Crystal & Symmetry & Functional & Remark & Magnetic moment [μB/formula unit] \\
\hline
B2Ba2CoO6 & R-3m, #166 & LDA & another spin order may be lower & 3.00 \\